compound & symmetry & functional & remark & formation enthalpy [eV per atom] & expt. \\
\hline
Cs$_{2}$PdF$_{3}$Br & Amm2 & MS2 & doubtful: it includes the strain energy of another functional's geometry & -1.9 & - \\
claudetite (As2O3) & P21/c & BLYP & it relaxed far from the starting structure & -1.2 & formation enthalpy -313 kcal/mol for As4O6 (monoclinic, 298 K) \\
BaPtBi & P$\bar{6}$m2 & r²SCAN & - & -0.9 & - \\
Ca6Cu3N5 & P42mc & r²SCAN & - & -0.8 & - \\
Pt$_{3}$CTe & P2/m & r2SCAN+rVV10 & - & -0.1 & - \\
nepheline (KNa$_{3}$Al$_{4}$Si$_{4}$O$_{16}$) & - & r²SCAN & - & -3.0 & - \\
Pd$_{2}$Si & P$\bar{6}$2m & vdW-DF-cx & - & -0.7 & formation enthalpy -240.2 kJ/mol \\
MoIrAu & P2$_{1}$/m & HSE06 & - & 0.1 & - \\
LiCd$_{2}$InTeSe$_{3}$ & Cm & PBEsol & - & -0.6 & - \\
C$_{8}$H$_{6}$N$_{2}$O$_{2}$Se$_{4}$ & P$\bar{1}$ & r2SCAN+D3(BJ) & - & -0.1 & - \\
ZrFeBC & P4/nmm & MS2 & not the ground state; doubtful: it includes the strain energy of another functional's geometry & -0.6 & - \\
Mg$_{2}$LaAgF$_{8}$ & I4/mmm & r²SCAN & - & -3.4 & - \\
Sc$_{4}$TeSe$_{5}$ & C2 & OFR2 & - & -1.7 & - \\
CsScSe$_{4}$ & P4/nbm & r2SCAN+rVV10 & - & -1.2 & - \\
V$_{3}$NbFe$_{2}$ & P4/mmm & SevenNet-0 (machine-learned potential) & doubtful: it relaxed to a cell whose proportions differ from the given one's by over 8% & -0.1 & - \\
ScInS$_{3}$ & Cmc2$_{1}$ & r2SCANh & - & -1.5 & - \\
NbCuZn & P2$_{1}$/m & r²SCAN & - & 0.0 & - \\
BaCu2Bi2 & P4/nmm & PBEsol & - & -0.3 & - \\
Sc$_{3}$ZrAs$_{2}$ & P$\bar{4}$m2 & r²SCAN & - & -1.1 & - \\
Lu$_{2}$YAlO$_{6}$ & R$\bar{3}$ & SevenNet-0 (machine-learned potential) & - & -3.4 & - \\
MnCo2Ni2Al5 & R-3m & r²SCAN & - & -0.5 & - \\
FePdP & P$\bar{6}$2m & r²SCAN & - & -0.4 & - \\
Ti$_{3}$S$_{4}$Se$_{2}$ & P3m1 & r2SCAN+D3(BJ) & - & -1.3 & - \\
CsTcF$_{6}$ & R$\bar{3}$m & HSE06 & doubtful: it includes the strain energy of another functional's geometry & -2.4 & - \\